We ran r2SCAN on Y4LaS5 (space group Immm, #71) and found that its rigidity modulus is 46.0 GPa, its E is 119 GPa, its Poisson's ratio is 0.29, its density is 4.95 g/cc, its bulk modulus of elasticity is 96.0 GPa and its universal anisotropic index is 2.7. When TlYB2O6 (space group R-3, #148) is calculated with r2SCAN shifted to the HSE06 gap, the photon energy hν at the 1 per micron onset of direct absorption is 4.63 eV, the theoretical onset–gap separation (E_onset − E_gap) is 0.69 eV, the photon energy hν at the 10 per micron onset of direct absorption is 4.91 eV, the absorption coefficient at 589 nm from direct transitions is 0.00 per μm and the theoretical maximum power conversion efficiency of a 0.5 μm thick solar cell from direct absorption is 0.0 %. When In3Hf2 (space group Fdd2, #43) is calculated with r2SCAN, the reflectivity at 450 nm is 52 %, the reflectivity at 550 nm is 53 %, the reflectivity at 633 nm is 56 % and the reflectivity at 650 nm is 56 %. We ran r2SCANh on AuScS2 (space group R3m, #160) (remark: doubtful: it includes the strain energy of another functional's geometry) and found that its E − E(R-3m) is 145.7 meV/atom. When Ba2Ni2O5 (space group R-3m) is calculated with r2SCAN+U, the bulk modulus B_0 is 90 GPa. When ZnSr2SbAs (space group Cmc2_1, #36) is calculated with HSE06, the theoretical E_g^dir is 0.76 eV, the theoretical band gap in the presence of spin-orbit coupling is 0.67 eV and the theoretical minimum direct band gap with spin-orbit coupling is 0.67 eV. We ran r2SCAN on Au9AgPt2 (space group P4/mmm, #123) and found that its mean atomic volume is 17.1 Å3/atom. We ran r2SCAN on VRh2Cu (space group Pmmn) (remark: metallic, and in good metals electrons carry most of the heat) and found that its B/G is 5.12, its longitudinal wave velocity is 5.47 km s⁻¹, its shear-wave speed c_s is 2.15 km s⁻¹, its mean sound velocity v_m is 2.44 km s⁻¹, its Debye temperature is 310 K and its minimum lattice thermal conductivity κ_min is 0.99 W/mK. When a TaO2(100) (P4_2/mnm)/Sc5Si3(0001) (P6_3/mcm) stack is calculated with r2SCAN+rVV10, the interface separation energy is 2.12 J/m^2, the shortest interfacial contact distance is 1.81 Å and the ΔΦ (film relative to the substrate) is 1.68 eV. When PtNiLa (space group P-6m2, #187) is calculated with r2SCAN, the mean Bader effective charge Q_B of La is 1.62 e, the mean Bader effective charge Q_B of Ni is -0.31 e and the mean Bader effective charge Q_B of Pt is -1.31 e. When a NiSb(0001) (P6_3/mmc)/CaIr2P2(0001) (P3_221) stack is calculated with r2SCAN+rVV10, the shortest interfacial contact distance is 2.08 Å. When herbertsmithite (Cu3ZnO6H6Cl2) is calculated with r2SCAN+U, the V_zz(H) is 3.76 ×10²¹ V/m², the H-site field-gradient asymmetry parameter is 0.03, the absolute value of the nuclear quadrupole coupling constant of hydrogen is 0.260 MHz, the maximum hydrogen nuclear quadrupole resonance (NQR) frequency is 0.197 MHz, the V_zz(Cl) is 2.70 ×10²¹ V/m² and the Cl-site field-gradient asymmetry parameter is 0.09. When electrons in CaTiTeO6 (space group P-31c) is calculated with HSE06 with spin–orbit coupling, the Seebeck coefficient S at T = 900 K and doping concentration 1e+18 cm⁻³ is -694 μV/K, the Seebeck coefficient S at T = 900 K and doping concentration 1e+19 cm⁻³ is -496 μV/K, the Seebeck coefficient S at T = 900 K and doping concentration 1e+20 cm⁻³ is -298 μV/K and the Seebeck coefficient S at T = 900 K and doping concentration 1e+21 cm⁻³ is -107 μV/K. We ran r2SCAN, against HSE06's band edges on H_i in BeMgSi2C3 (space group P6_3/mmc, #194) and found that its donor transition level below the conduction band minimum is 0.52 eV, its E_A − E_V is 1.86 eV, its depth of the defect's deepest level from the nearer band edge is 0.52 eV and its defect formation energy of interstitial hydrogen in the +1 charge state for E_F at the top of the valence band is 0.56 eV. When La2N (space group R-3m, #166) is calculated with r2SCAN+rVV10, the ħω_p (intraband, unscreened) is 1.97 eV, the lowest principal unscreened plasma frequency is 1.65 eV, the ħω of the lowest plasmon is 6.99 eV, the −ε′/ε″ (633 nm) is 0.48, the fraction of incident sunlight absorbed by an opaque specimen is 50 % and the visible light transmittance of a 10 nm film is 51 %. When Cs3OI (space group Pm-3m, #221) is calculated with PBEsol, the c44 is 7.67 GPa, the polycrystalline Poisson's ratio ν (Hill average) is 0.263, the isotropic aggregate V_P is 2.532 km s⁻¹, the speed of sound (shear waves, polycrystal) is 1.435 km s⁻¹ and the elastic Debye temperature θ_D is 139.8 K. We ran r2SCAN shifted to the HSE06 gap on Mg7Eu6H26 (space group C2/m, #12) and found that its theoretical onset–gap separation (E_onset − E_gap) is 0.14 eV, its photon energy hν at the 10 per micron onset of direct absorption is 2.40 eV, its absorption coefficient at 589 nm from direct transitions is 0.023 per μm and its theoretical maximum power conversion efficiency of a 0.5 μm thick solar cell from direct absorption is 17.2 %. We ran Boltzmann equation in r2SCAN on AgCuAl2S4 (space group I-4) (temperature: 300) and found that its directionally averaged lattice thermal conductivity κ_L at 300 K from the r2SCAN phonon BTE is 1.98 W/mK, its minimum over directions of the r2SCAN lattice thermal conductivity (LTC) at 300 K is 1.78 W/mK, its maximum-to-minimum directional phonon thermal conductivity ratio at 300 K from the r²SCAN functional is 1.17, its r2SCAN average phonon linewidth-to-frequency ratio at 300 K is 3.4 % and its coherence fraction κ_C/(κ_P + κ_C) at 300 K from r2SCAN BTE calculations is 7.28 %. When PdCo7 (space group Imm2, #44) is calculated with MACE-MPA-0 (machine-learned potential), the bulk modulus B_0 is 191 GPa. When Pb2Se5 (space group P1, #1) is calculated with r2SCAN with spin–orbit coupling (remark: The undoped crystal's own electrons and holes change the coefficient by 10 μV/K or more up to 10¹⁸ per cm³ at 300 K, up to 10¹⁹ at 600 K and up to 10²⁰ at 900 K, and the second set's often at heavier doping and lower temperature too. Those values, of which some even have their sign reversed, hang on the gap, and on giving electrons and holes the same relaxation time. r2SCAN usually makes a gap too narrow. HSE06 gives these bands a gap of 0.59 eV), the Seebeck coefficient S (undoped, DOS scattering, 300 K) is 3 μV/K, the Seebeck coefficient S (undoped, DOS scattering, 600 K) is -24 μV/K and the Seebeck coefficient S (undoped, DOS scattering, 900 K) is -85 μV/K. We ran r2SCAN on the (111) Be3Fe surface (space group Pm-3m, #221) and found that its specific surface energy is 2.61 J/m^2. We ran r2SCAN on HfPd8 (space group I4/mmm) and found that its mean Bader basin volume V_Bader of Hf is 12.0 Å3 and its mean Bader basin volume V_Bader of Pd is 15.8 Å3. When Cu2CdGeTe4(110) (I-42m) on Cu2O(110) (Pn-3m) is calculated with r2SCAN+rVV10 with HSE06 band edges, the conduction band offset E_c(film) − E_c(substrate) is -0.90 eV. We ran r2SCAN+rVV10 on a Hf2N2S(01-11) (P-3m1)/TiO2(100) (P4_2/mnm) stack and found that its interface separation energy is 1.09 J/m^2, its shortest interfacial contact distance is 1.79 Å and its interface dipole barrier is -0.173 eV.